Q: What does DFT-r2SCAN give for tetragonal ScZrO (space group P4/nmm, no. 129)?
A: The volume of the conventional unit cell is 91.47 Å³ and the number of atoms in the cell is 6.

Q: What does DFT-PBEsol give for monoclinic Cs$_3$Nb$_2$S$_{11}$ (space group C2/c, no. 15)?
A: The volume of the conventional unit cell is 3791 Å³ and the number of atoms in the cell is 128.

Task: estimate the optB88-vdW result for InAl3P2Sb2 (space group R3m).
Answer: conventional cell volume (hexagonal axes) 649.5 Å³, number of formula units Z 3 and volume per atom 27.06 Å³

Q: What does r2SCAN+D3(BJ) give for monoclinic HfZrSe$_2$Te$_2$ (space group Cm, no. 8)?
A: The unit-cell volume is 337.8 Å³ and the number of formula units Z is 2.

Q: What does r2SCAN+rVV10 give for AgSbTe3 (space group R-3m)?
A: The unit-cell volume (hexagonal axes, 30 atoms) is 867.0 Å³.

Task: estimate the PET-OMat-S+D3(BJ) (machine-learned potential) result for SiSe2 (space group P42/mnm).
Answer: cell volume V (Z = 2) 125.7 Å³

Task: estimate the DFT-PBEsol result for rhombohedral In$_4$PAs$_2$Sb (space group R3m, no. 160).
Answer: unit cell volume (hexagonal axes) 696.7 Å³, number of formula units Z 3 and volume per atom 29.03 Å³

Q: What does DFT-r2SCAN give for rhombohedral Ti$_3$Cu$_5$ZnIn (space group R3m, no. 160)?
A: The unit-cell volume (hexagonal axes, 30 atoms) is 423.0 Å³ and the volume per atom is 14.10 Å³.